| formula | space group | theory | mean bond length between the Sb site and its 2 nearest neighbours [angstrom] |
|---|---|---|---|
| Sn$_2$Be$_2$P$_3$Sb | C2, #5 | HSE06 | 2.426 |